## AlAgTe<sub>2</sub> in #122
DFT (r2SCAN) results
shear modulus: 17 GPa
Young's modulus: 47 GPa

## CdAg<sub>2</sub>GeTe<sub>3</sub>S in #8
r2SCAN+rVV10 results
net magnetic moment: 0.00 μB per atom

## GaTiSc<sub>2</sub>C in #123
DFT (r2SCAN) results
volume: 16.5 Å³ per atom

## ZrSc<sub>2</sub>N<sub>3</sub> in #71
DFT (r2SCAN) results
plasma frequency: 5.46 eV
rms Fermi velocity: 8.31 ×10⁵ m/s
resistivity times mean free path: 14.1 ×10⁻¹⁶ Ω m²
lowest plasma frequency: 5.21 eV
highest plasma frequency: 5.73 eV
resistivity times mean free path along best axis: 13.2 ×10⁻¹⁶ Ω m²

## CdRa<sub>2</sub>B<sub>6</sub>O<sub>12</sub> in #148
DFT (r2SCAN) results
mean electron effective mass: 0.50 electron masses

## Mg2ZrRh3 in P-3m1
DFT (r2SCAN) results
shear modulus: 70.1 GPa
Young's modulus: 182 GPa
Poisson ratio: 0.30
density: 7.93 g/cm³
hydrostatic bulk modulus: 150 GPa
universal anisotropy index: 0.02

## GaIrCoMg in #216
DFT (r2SCAN) results
states at the Fermi level: 0.24 per eV per atom

## Hg<sub>2</sub>NaCsF<sub>8</sub> in #2
r2SCAN shifted to the HSE06 gap results
computed onset above band gap: 0.11 eV
onset of direct absorption at 10 per μm: 2.37 eV
direct absorption at 589 nm: 0.00 per μm
efficiency of an ideal solar cell 0.5 μm thick by direct absorption: 3.4 %

## Al<sub>2</sub>Pd<sub>5</sub>Si in #55
DFT (r2SCAN) results
states at the Fermi level per eV per atom of its element (Pd 4d): 0.25
states at the Fermi level per eV per atom of its element (Al 3p): 0.40
states at the Fermi level per eV per atom of its element (Si 3p): 0.29

## NbSrF<sub>7</sub> in #11, at 300 K
DFT (r2SCAN) results
lattice thermal conductivity within one 100 nm grain (a): 1.1 W/(m K)
lattice thermal conductivity within one 100 nm grain (b): 1.1 W/(m K)
lattice thermal conductivity within one 100 nm grain (c): 1.1 W/(m K)

## Sr4Rh3Zn in Pmm2
DFT (r2SCAN) results
mean field temperature: 178 K
Curie Weiss temperature: 177 K
magnon bandwidth: 674 meV

## UCdTl<sub>2</sub>Br<sub>8</sub> in #10
r2SCAN+U results
energy above hull: 70 meV/atom
density: 5.17 g/cm³